Simulation summary

| Crystal | Space group | System | Functional | V/N [Å³/atom] |
|---|---|---|---|---|
| Pu-Tl compound PuTl3 | #221 | +3% (111) biaxial strain | HSE06 | 28.4 |